SnP₂Se₃S₃ [R3, no. 146], temp. 300 K | r2SCAN+rVV10 | median heat-carrier speed in the most thermally conductive direction: 2.0 km/s | median τph (heat carriers, highest-κ direction): 26 ps
C6H4F4Br2P2 [P-1] | HSE06+D3 | calculated VBM–CBM gap: 3.69 eV
Zr₃S [Cmcm, no. 63] | r2SCAN | electron-phonon coupling strength: 0.41 | proportion of the total e-ph coupling strength λ carried by the three lowest-lying branches: 23 % | critical temperature for superconductivity: 0.38 K | anisotropic superconducting transition temperature: 0.52 K | critical temperature Tc estimated with McMillan's equation: 0.43 K | critical temperature Tc estimated with the Allen–Dynes equation: 0.44 K
ordered CoGa₀.₂Al₀.₈ [P4/mmm, no. 123] | r2SCAN | formation energy per atom: -0.47 eV atom⁻¹
ZnNiRuY₂ [Imm2, no. 44], -2% (001) biaxial strain | r2SCAN+rVV10 | volume per atom: 18.5 Å3/atom
Al₂Au₅Ag₂ [C2/m, no. 12] | r2SCAN | volume per atom: 17.3 Å3/atom
Cu₇BiO₁₂ [Im-3, no. 204] | r2SCAN+U | shear modulus G: 95 GPa | Young's modulus of elasticity: 245 GPa
BiSr₃As [Pmmn, no. 59] | r2SCAN+rVV10 | hole effective mass along b: 0.36 m_e | effective hole mass parallel to a: 1.8 m_e | hole effective mass along c: 3.7 m_e
Co₂CaF₆ [P-31m, no. 162] | HSE06 | high-frequency dielectric constant ε∞: 2.19 | n: 1.48 | birefringence δ: 0.044 | normal-incidence reflectivity from ε∞: 0.038 | electronic polarizability: 8.01 Å³ per formula unit
ferroelectric NaNO₂ | r2SCAN shifted to the HSE06 gap | static refractive index n(0): 1.54 | high-frequency dielectric constant ε∞: 2.36 | index of refraction at 589 nm: 1.56 | static electronic birefringence: 0.413 | Δn at 589 nm: 0.445 | Abbe number Vd: 35 [expt.: refractive index = 1.648 (orthorhombic, at 589 nm, greatest principal value)]
InTmBa₂Se₅ (010) [Cmc2₁, no. 36], outermost layer Se, subsurface InSe, from the bulk band edges | r2SCAN+rVV10 (remark: 4f levels left out) | surface ionization potential (IP): 6.00 eV
VAlAsO [P4/nmm] | r2SCAN | formation energy per atom: -1.16 eV atom⁻¹
HfLi₂K₂Se₄ [C2/m, no. 12] | PBEsol | lowest zone-center optical phonon frequency (negative if imaginary): 57.63 cm-1
B2 GaCo, +1% (111) biaxial strain | PBEsol | lowest zone-center optical phonon frequency (negative if imaginary): 229.2 cm-1
C₁₂H₁₄N₂O₁₀U [P-1, no. 2] | r2SCAN+rVV10 | magnetization M: 0.00 μB per atom
Zr₄CN₃ [Pm-3m, no. 221] | r2SCAN | volume per atom: 12.3 Å3/atom
MgAl₂O₄ (100)/Ba₃In₂O₆ (001) stack | r2SCAN+rVV10 with HSE06 band edges | VBO (MgAl₂O₄ relative to Ba₃In₂O₆): -2.12 eV | CBO (MgAl₂O₄ relative to Ba₃In₂O₆): 3.04 eV
γ′-AlNi₃, Cu_Ni, 1-in-24 replacement | HSE06 | electronic density of states near the Fermi level (within about 0.4 eV): 0.258 states/eV per atom | spin polarization near the Fermi level: 1.00 % | total spin moment per cell: 9.898 μB | largest local magnetic moment (spin contribution): 0.618 μB
GaAs (100)/Sr₃Sn₂O₇ (100) stack | r2SCAN+rVV10 with HSE06 band edges | VBO (GaAs relative to Sr₃Sn₂O₇): 3.14 eV | CBO (GaAs relative to Sr₃Sn₂O₇): 0.316 eV
GdSO₄F [Pnma, no. 62] | HSE06 | calculated VBM–CBM gap: 7.92 eV
Pt₂TiSe₅Te [Cm, no. 8] | HSE06+D3(BJ) | volume per atom: 21.6 Å3/atom
Zn₃Hf [Pm-3m, no. 221] | HISS | lowest zone-center optical phonon frequency (negative if imaginary): 116.4 cm-1
MgCoFe4O8 [R3m], at 300 K | r2SCAN+U | lattice thermal conductivity along the a axis within a single 100 nm grain: 8.6 W/m-K | κL ∥ b (within one 100 nm grain): 8.6 W/m-K | c-axis lattice thermal conductivity of a single 100 nm grain: 8.0 W/m-K
InAgTeSe [I2₁2₁2₁, no. 24], positive charge carriers (holes) | r2SCAN + SOC (remark: The undoped crystal's own electrons and holes change the coefficient by 10 μV/K or more up to 10¹⁸ per cm³ at 600 K and up to 10¹⁹ at 900 K, and the second set's often at heavier doping and lower temperature too. Those values, of which some even have their sign reversed, hang on the gap, and on giving electrons and holes the same relaxation time. r2SCAN usually makes a gap too narrow. HSE06 gives these bands a gap of 0.81 eV) | thermopower at 900 K for a doping level of 1e+18 cm⁻³: -136 μV K⁻¹ | thermopower at 900 K for a doping level of 1e+19 cm⁻³: 283 μV K⁻¹ | thermopower at 900 K for a doping level of 1e+20 cm⁻³: 267 μV K⁻¹ | thermopower at 900 K for a doping level of 1e+21 cm⁻³: 119 μV K⁻¹
TiLi₅Cl₈ [Cmmm, no. 65] | r2SCAN+U | me* (DOS): 14 m_e | NC (300 K): 1.3e+21 cm^-3 | energy offset of the next same-spin conduction band: 0.00 eV | DOS effective mass m*_DOS (holes): 19 m_e | effective density of states in the valence band at 300 K: 2.1e+21 cm^-3 | separation of the two highest valence bands in the VBM spin channel: 1.57 eV
Li2Si2O5 [Ccc2] | r2SCAN | 11 component of the elastic stiffness tensor in Voigt notation: 127 GPa | 12 component of the elastic stiffness tensor in Voigt notation: 67.5 GPa | 13 component of the elastic stiffness tensor in Voigt notation: 39.7 GPa | 22 component of the elastic stiffness tensor in Voigt notation: 179 GPa | 23 component of the elastic stiffness tensor in Voigt notation: 41.1 GPa | 33 component of the elastic stiffness tensor in Voigt notation: 150 GPa
Sn₃La₅N [P6₃/mcm, no. 193] | r2SCAN | mean Bader charge on lanthanum atoms: 1.43 e | mean Bader charge on tin atoms: -1.78 e | mean Bader charge on nitrogen atoms: -1.80 e
In₂Ag₂GeS₆ [Cc, no. 9] | r2SCAN | number of electrons in occupied 4d states per Ag atom: 9.9 | mean energy of the filled silver 4d states measured from the valence band edge: -2.57 eV | number of electrons in occupied 5s states per In atom: 1.0 | mean energy of the filled indium 5s states measured from the valence band edge: -6.31 eV | number of electrons in occupied 5p states per In atom: 1.5 | number of electrons in occupied 4s states per Ge atom: 1.2
MnYbBaSe₃ [Cmcm, no. 63] | r2SCAN+rVV10 | volume per atom: 26.8 Å3/atom
Sr3AlN3 [P21/c] | r2SCAN+rVV10 | volume per atom: 16.6 Å3/atom
TiIn₂F₆ [P-3m1, no. 164], uniaxial [1-100] strain of +1.6% | HSE06 | calculated minimum direct band gap: 3.989 eV | energy relative to the unstrained structure: -0.244 meV/atom | applied uniaxial stress (σ > 0 for tension): -0.218 GPa
La₂SrP [R3m, no. 160] | r2SCAN+rVV10 | L* value: 66 | a* value: 4 | CIELAB yellow-blue coordinate b*: 12 | C*: 13